Simulation summary

monoclinic HfO2, interstitial Mg atom, growth conditions giving the lowest defect formation energy / r2SCAN with HSE06 band edges (remark: further charges may be stable) / formation energy with Fermi level in mid gap: 0.12 eV